r2SCAN+rVV10 gives KCe2S4 in Fd-3m, no. 227 a site-projected magnetic moment of S of -0.02 Bohr magnetons.
r²SCAN gives Ga4SiO8 in C2/m, no. 12 (T/K = 600) a median phonon group velocity (heat-carrying modes, minimum-κ direction) of 2.8 km s⁻¹ and a median lifetime of the phonons responsible for heat conduction along the hardest heat-flow direction of 5.3 ps.
r2SCAN shifted to the HSE06 gap predicts that CaThV2O8 in I-4m2 has a long-wavelength limit of the optical refractive index n_∞ of 2.02, an ε_∞ of 4.06, a real refractive index (589 nm) of 2.07, a birefringence in the long-wavelength limit of 0.167, a Δn at 589 nm of 0.182 and a V_d of 27.
r²SCAN gives PdPt3Al4 in R3 a 4d orbital population per Pd atom (occupied states) of 9.3, a centre of gravity of the occupied Pd 4d states with respect to the Fermi energy of -3.76 eV, a 5d orbital population per Pt atom (occupied states) of 9.1, a centre of gravity of the occupied Pt 5d states with respect to the Fermi energy of -4.03 eV, a 3p orbital population per Al atom (occupied states) of 2.2 and a centre of gravity of the occupied Al 3p states with respect to the Fermi energy of -4.44 eV.
r²SCAN gives NaAg2Cd4 in I4/mmm, no. 139 a ħω_p of 6.16 eV, a root mean square (RMS) electron velocity on the Fermi surface of 9.54 ×10⁵ m/s, an electrical resistivity times electron MFP of 13.4 ×10⁻¹⁶ Ω m², a lowest plasma frequency ω_p of 5.39 eV, a maximum plasma frequency of 6.51 eV and a ρλ along the most favorable axis of 12.0 ×10⁻¹⁶ Ω m².
r2SCAN with spin–orbit coupling predicts that Rh2MnSi in Fm-3m, no. 225 has a net spin magnetization of 1.10 T.
r²SCAN gives AgKIn2O2 in Cm a volume of 22 A^3/atom.
r2SCAN+rVV10 gives BaCa2Se3 in P-3m1, no. 164 (T/K = 600) an ω at 50% κ_ph accumulation (100 nm grains) of 70 cm-1 and an ω at 90% κ_ph accumulation (100 nm grains) of 124 cm-1.
r²SCAN predicts that Zr2NiRu in Fm-3m, no. 225 has a volume of 17 A^3/atom.
r2SCAN+U+rVV10 predicts that FeTa2F12 in P-1, no. 2 has an energy above the convex hull of 0.0 meV/atom, a volumetric mass density of 5.36 g/cm3 and a DFT+SOC formation energy of -3.306 eV per atom.
r2SCAN+U gives VAs2O7 in P21, no. 4 an average electron effective mass of 16.00 m₀.
MACE-MPA-0 (machine-learned potential) predicts that tetragonal MoB (+1.6% (100) biaxial strain, out-of-plane dimension fixed) (remark: without LO-TO splitting) has a top zone-centre optical mode of 600 cm-1.
r2SCAN+rVV10 predicts that C12H10Br2O6 in P21/c, no. 14 has a 2p orbital population per C atom (occupied states) of 2.5, a C 2p-band center vs. VBM (occupied states) of -4.79 eV, a 1s orbital population per H atom (occupied states) of 0.7, a H 1s-band center vs. VBM (occupied states) of -4.31 eV, a 2p orbital population per O atom (occupied states) of 4.5 and an O 2p-band center vs. VBM (occupied states) of -3.40 eV.
r2SCAN+rVV10 gives CsTeSe3 in P21/c a shear modulus μ of 9.0 GPa, a modulus of elasticity of 23.1 GPa, a lateral contraction ratio ν of 0.29, a volumetric mass density of 4.92 g/cm3, a bulk modulus of 18.2 GPa and a universal elastic anisotropy index of 1.6.
r²SCAN gives CaYGa2 in Fm-3m, no. 225 a free-carrier plasma energy without interband screening of 5.41 eV, a lowest volume plasmon energy E_p of 11.62 eV, a solar energy absorption of an opaque layer of 39 %, a T_vis of a 10 nm film of 16 % and a mean interband ε″ (800–2500 nm) of 16.
r2SCAN with HSE06 band edges predicts that a La-site vacancy in La4Zr3O12 in P1, no. 1 (under growth conditions most conducive to the defect, on the 1a site at (0.1, 0.27, 0.57)) (remark: further charges may be stable) has an E_form at the VBM (q = -3) of 9.00 eV.
r²SCAN gives Ag2MgAlS4 in I-4 a Mg-site V_zz of -0.34 ×10²¹ V/m², an EFG asymmetry parameter η at the Mg site of 0.00, a modulus of the magnesium nuclear quadrupole coupling e²Qq/h of 1.62 MHz, a highest Mg NQR frequency of 0.487 MHz, an Al-site V_zz of 0.09 ×10²¹ V/m² and an EFG asymmetry parameter η at the Al site of 0.00.
PBEsol gives PbWO5 in Cm, no. 8 a volume of 15 A^3/atom.
r2SCAN+rVV10 gives CsTb2Ag3Se5 in Cmcm (remark: 4f levels left out) a rate of change of the band gap with pressure of 14.3 meV/GPa, a theoretical change in band gap per unit volumetric strain of -0.70 eV, a theoretical direct band gap deformation potential ∂E_g,dir/∂ln V of -0.70 eV and a bulk modulus of 48.9 GPa.
N12 gives Hg2AlIn7Sb8Te2 in Pm, no. 6 a mixing energy relative to HgIn4Sb4Te and HgAl4Sb4Te in the R3m structure of 5.541 meV/atom.
r2SCAN with HSE06 band edges gives N on the O site in SrBi6O4(PO4)4 in P-1, no. 2 (most favourable growth environment for this defect, position 2i, (x, y, z) = (0.32, 0.91, 0.9)) (remark: further charges may be stable) an E_form at the VBM (q = +3) of -1.60 eV, an E_form at the VBM (q = +1) of 2.29 eV, an E_form at the VBM (q = 0) of 3.44 eV and an E_form at the VBM (q = -1) of 4.88 eV.
r2SCAN, harmonic gives Y6AlSi2 in P-62m a lowest Γ-point optical phonon frequency (r2SCAN, negative if imaginary) of 85 cm-1, a r2SCAN wavenumber of the highest optical mode at Γ excluding the non-analytical term of 294 cm-1, a lowest r2SCAN vibrational frequency among modes that double the unit cell (negative for an imaginary mode) of 61 cm-1, a r2SCAN imaginary soft-mode frequency (most negative value, 0 if none) of 0 cm-1, a maximum phonon wavenumber at the r2SCAN level of 304 cm-1 and a ⟨ω_ph⟩ (r2SCAN) of 154 cm-1.
HSE06 gives Cl on the O site in La2Si2O7 in C2/m, no. 12 (Wyckoff 8j, x = 0.23, y = 0.14, z = 0.23) a (+/−) CTL above the VBM of 4.68 eV and a (+/−) CTL below the CBM of 1.54 eV.
r²SCAN predicts that SrNi2Cd in R-3m, no. 166 has a D(E) averaged from about 0.2 eV below to about 0.2 eV above E_F of 0.575 states/eV per atom.
SevenNet-l3i5 (machine-learned potential) gives BaAg2Cl8 in I422 a ΔE_f of -0.8 eV per atom.
r²SCAN predicts that Sc4Mg5In in C2/m, no. 12 has an average Sc Bader charge of 1.04 e, an average Mg Bader charge of -0.28 e and an average In Bader charge of -2.72 e.
r²SCAN predicts that the (111) surface of FeIr3 in Pm-3m (ending in FeIr3 over FeIr3) has a local moment on the iron atoms nearest the surface of 3.31 Bohr magnetons.
r²SCAN gives Rb2CeUN4 in P2/m, no. 10 an electron effective mass along b of 4.0 m₀, an electron effective mass at 12° from the normal to the ab plane of 4.1 m₀ and an effective mass m_n* for electrons 12° away from the a axis of 5.0 m₀.
r²SCAN predicts that NaInSi2O6 in C2/c has an elastic constant C11 of 176 GPa, an elastic constant C12 of 83.8 GPa, an elastic constant C13 of 57.1 GPa, an elastic constant C22 of 158 GPa, an elastic constant C23 of 68.2 GPa and an elastic constant C33 of 263 GPa.
r²SCAN predicts that CsRb2Au3 in P4/mmm has an energy above the convex hull of 19 meV/atom, a cohesive energy of the solid of 2.40 eV per atom, a volumetric mass density of 6.91 g/cm3 and a DFT+SOC formation energy of -0.259 eV per atom.
r²SCAN predicts that Mo2N in Pmmn has a ħω_p,a of 6.0 eV, a plasma frequency along the b axis of 3.5 eV and an ω_p (E ∥ c) of 3.0 eV.
r2SCAN+rVV10 gives ScTe2 in Cmcm, no. 63 a Sc-site V_zz of -0.63 ×10²¹ V/m², an EFG asymmetry parameter η at the Sc site of 0.71, a modulus of the scandium nuclear quadrupole coupling e²Qq/h of 3.36 MHz and a highest Sc NQR frequency of 0.681 MHz.